Computed values

monoclinic CuIn [C2/m]
functional: r²SCAN
ρλ product along the least favorable axis: 15.0 ×10⁻¹⁶ Ω m²

rhombohedral CaMgS2 [R-3m]
functional: HSE
calculated min. direct gap: 4.69 eV
bandgap calculated with spin–orbit coupling (SOC): 3.79 eV